Simulation summary

Y3CoAl [C2/m]; r²SCAN; field gradient Vzz (Co): -2.88 ×10²¹ V/m²; field gradient's asymmetry (Co): 0.06; quadrupole coupling size (Co): 29.3 MHz; highest NQR line (Co): 6.27 MHz; field gradient Vzz (Al): 1.02 ×10²¹ V/m²; field gradient's asymmetry (Al): 0.78
NaPbPdF6 [P42nm]; r²SCAN; field gradient Vzz (Na): -0.62 ×10²¹ V/m²; field gradient's asymmetry (Na): 0.89; quadrupole coupling size (Na): 1.57 MHz; highest NQR line (Na): 0.882 MHz; field gradient Vzz (Pb): 12.7 ×10²¹ V/m²; field gradient's asymmetry (Pb): 0.30
ZnSb [Imm2]; r²SCAN+rVV10; field gradient Vzz (Zn): 5.35 ×10²¹ V/m²; field gradient's asymmetry (Zn): 0.41; quadrupole coupling size (Zn): 15.8 MHz; highest NQR line (Zn): 4.59 MHz; field gradient Vzz (Sb): 33.3 ×10²¹ V/m²; field gradient's asymmetry (Sb): 0.10
Y7RhS5 [Cmcm]; r²SCAN; field gradient Vzz (Rh): -12.9 ×10²¹ V/m²; field gradient's asymmetry (Rh): 0.50
Ag2MnHCl6 [Pnnm]; r²SCAN+U; field gradient Vzz (Ag): 0.99 ×10²¹ V/m²; field gradient's asymmetry (Ag): 0.09; field gradient Vzz (Mn): 7.02 ×10²¹ V/m²; field gradient's asymmetry (Mn): 0.06; quadrupole coupling size (Mn): 56.0 MHz; highest NQR line (Mn): 16.8 MHz
YNiBN [P4/nmm]; r²SCAN; field gradient Vzz (N): -1.03 ×10²¹ V/m²; field gradient's asymmetry (N): 0.00; quadrupole coupling size (N): 0.510 MHz; highest NQR line (N): 0.383 MHz
Ta6VW [I4/mmm]; r²SCAN; field gradient Vzz (V): 0.55 ×10²¹ V/m²; field gradient's asymmetry (V): 0.29; quadrupole coupling size (V): 0.695 MHz; highest NQR line (V): 0.148 MHz; field gradient Vzz (W): -4.90 ×10²¹ V/m²; field gradient's asymmetry (W): 0.04
AgCrTiS4 [I212121]; r²SCAN; field gradient Vzz (Ti): -1.71 ×10²¹ V/m²; field gradient's asymmetry (Ti): 0.19; quadrupole coupling size (Ti): 10.2 MHz; highest NQR line (Ti): 2.18 MHz
Sr2(CN2)Br2 [C2/m]; r²SCAN; field gradient Vzz (Sr): 2.58 ×10²¹ V/m²; field gradient's asymmetry (Sr): 0.78; quadrupole coupling size (Sr): 19.1 MHz; highest NQR line (Sr): 3.01 MHz; field gradient Vzz (C): -4.21 ×10²¹ V/m²; field gradient's asymmetry (C): 0.05
RuRhPt2 [R3m]; r²SCAN; field gradient Vzz (Ru): 2.00 ×10²¹ V/m²; field gradient's asymmetry (Ru): 0.00; quadrupole coupling size (Ru): 22.2 MHz; highest NQR line (Ru): 6.67 MHz; field gradient Vzz (Rh): 3.06 ×10²¹ V/m²; field gradient's asymmetry (Rh): 0.00
YMn2Al2C [P4/mmm]; r²SCAN; field gradient Vzz (Y): 0.30 ×10²¹ V/m²; field gradient's asymmetry (Y): 0.00; field gradient Vzz (Mn): -6.58 ×10²¹ V/m²; field gradient's asymmetry (Mn): 0.37; quadrupole coupling size (Mn): 52.5 MHz; highest NQR line (Mn): 15.4 MHz
Sc2Mn3RhSi4 [P-4m2]; r²SCAN; field gradient Vzz (Sc): -1.33 ×10²¹ V/m²; field gradient's asymmetry (Sc): 0.15; quadrupole coupling size (Sc): 7.10 MHz; highest NQR line (Sc): 1.52 MHz; field gradient Vzz (Rh): 4.06 ×10²¹ V/m²; field gradient's asymmetry (Rh): 0.00
LaYCo2Sn2C [Cm]; r²SCAN; field gradient Vzz (C): -3.63 ×10²¹ V/m²; field gradient's asymmetry (C): 0.16
Ca4Bi2S [I4/mmm]; r²SCAN+rVV10; field gradient Vzz (Bi): -25.5 ×10²¹ V/m²; field gradient's asymmetry (Bi): 0.00; quadrupole coupling size (Bi): 260 MHz; highest NQR line (Bi): 43.4 MHz; field gradient Vzz (S): 4.20 ×10²¹ V/m²; field gradient's asymmetry (S): 0.00
C8H6O5Pb [P21/c]; r²SCAN+rVV10; field gradient Vzz (Pb): -13.8 ×10²¹ V/m²; field gradient's asymmetry (Pb): 0.29
Rb2Tl2CdF6 [C2/m]; r²SCAN; field gradient Vzz (Rb): -4.52 ×10²¹ V/m²; field gradient's asymmetry (Rb): 0.77; quadrupole coupling size (Rb): 14.6 MHz; highest NQR line (Rb): 7.99 MHz; field gradient Vzz (Tl): 9.70 ×10²¹ V/m²; field gradient's asymmetry (Tl): 0.58
TiNb2Ge6 [C222]; r²SCAN; field gradient Vzz (Ti): 1.19 ×10²¹ V/m²; field gradient's asymmetry (Ti): 0.07; quadrupole coupling size (Ti): 7.09 MHz; highest NQR line (Ti): 1.52 MHz; field gradient Vzz (Nb): -1.59 ×10²¹ V/m²; field gradient's asymmetry (Nb): 0.95
Ba6IrGa [Pm]; r²SCAN; field gradient Vzz (Ga): 8.20 ×10²¹ V/m²; field gradient's asymmetry (Ga): 0.80; quadrupole coupling size (Ga): 33.9 MHz; highest NQR line (Ga): 18.7 MHz
Sc3PSe2 [Immm]; r²SCAN; field gradient Vzz (P): 1.72 ×10²¹ V/m²; field gradient's asymmetry (P): 0.09; field gradient Vzz (Se): -2.97 ×10²¹ V/m²; field gradient's asymmetry (Se): 0.75
LiV2(PO4)(P2O7) [C2]; r²SCAN+U; field gradient Vzz (Li): 0.133 ×10²¹ V/m²; field gradient's asymmetry (Li): 0.88; quadrupole coupling size (Li): 0.129 MHz; highest NQR line (Li): 0.072 MHz
YPd2 [Cmcm]; r²SCAN; field gradient Vzz (Y): 1.95 ×10²¹ V/m²; field gradient's asymmetry (Y): 0.40
Sr3Zn2Sb4 [C2/m]; r²SCAN+rVV10; field gradient Vzz (Zn): 1.53 ×10²¹ V/m²; field gradient's asymmetry (Zn): 0.31; quadrupole coupling size (Zn): 4.51 MHz; highest NQR line (Zn): 1.33 MHz
GeSbTe [Pnna]; r²SCAN+rVV10; field gradient Vzz (Sb): -19.6 ×10²¹ V/m²; field gradient's asymmetry (Sb): 0.23; quadrupole coupling size (Sb): 257 MHz; highest NQR line (Sb): 76.2 MHz; field gradient Vzz (Te): -57.6 ×10²¹ V/m²; field gradient's asymmetry (Te): 0.36
CaIrZnAl [Amm2]; r²SCAN; field gradient Vzz (Zn): 4.91 ×10²¹ V/m²; field gradient's asymmetry (Zn): 0.16; quadrupole coupling size (Zn): 14.5 MHz; highest NQR line (Zn): 4.33 MHz; field gradient Vzz (Al): 3.25 ×10²¹ V/m²; field gradient's asymmetry (Al): 0.72